Crystal, Space group, System, Theory, Remark, Result
diamond cubic Si, Fd-3m, Te on Si's site next to interstitial C, DFT-HSE06, -, μ_spin(q = +2) 0 μB
ordered Hf0.5Zr0.5O2, "Pc, no. 7", "defect pair of fluorine substituting for oxygen and gallium substituting for hafnium, ordered alloy", DFT-HSE06, -, μ_spin(q = +1) 1 μB; μ_spin(q = 0) 0 μB
alpha-aluminum oxide, "R-3c, no. 167", defect pair of fluorine substituting for oxygen and zirconium substituting for aluminum, DFT-HSE06, another spin is within 0.1 eV, μ_spin(q = 0) 0 μB
indium(III) phosphide, -, defect pair of carbon substituting for phosphorus and magnesium substituting for indium, DFT-HSE06, the host may rearrange around C_P–Mg_In(+2), μ_spin(q = +2) 0 μB
wurtzite AlN, P63mc, B on Al's site next to Ge on Al's site, DFT-HSE06, -, μ_spin(q = +1) 0 μB; μ_spin(q = -1) 0 μB
β-silicon nitride, -, defect pair of oxygen substituting for nitrogen and a silicon-on-nitrogen antisite, DFT-HSE06, some electrons of O_N–Si_N(-4) may be the host's own; O_N–Si_N(-4) may not be converged, μ_spin(q = -4) 0 μB
m-hafnia, -, defect pair of lutetium substituting for hafnium and a missing oxygen atom, DFT-HSE06, -, μ_spin(q = +1) 0 μB; μ_spin(q = 0) 1 μB; μ_spin(q = -1) 0 μB; μ_spin(q = -2) 1 μB
IGZO, "P2/m, no. 10", "defect pair of a zinc-on-gallium antisite and a missing gallium atom, ordered alloy", DFT-HSE06, Zn_Ga–v_Ga(-4) may not be converged, μ_spin(q = -4) 0 μB
alpha-quartz SiO2, P3221, S on O's site next to interstitial F, DFT-HSE06, S_O–F_i(+3) can rearrange into a lower defect; S_O–F_i(+3) may not be converged; the host may rearrange around S_O–F_i(+3), μ_spin(q = +3) 0 μB
2H-WSe2, P63/mmc, Mo on W's site next to interstitial H, DFT-HSE06, -, μ_spin(q = +1) 0 μB; μ_spin(q = 0) 1 μB
anatase (titania), -, defect pair of aluminum substituting for titanium and nitrogen substituting for oxygen, DFT-HSE06, -, μ_spin(q = +4) 0 μB; μ_spin(q = +1) 1 μB; μ_spin(q = -2) 0 μB
monoclinic zirconium dioxide, -, defect pair of fluorine substituting for oxygen and lanthanum substituting for zirconium, DFT-HSE06, the host may rearrange around F_O–La_Zr(+2), μ_spin(q = +2) 2 μB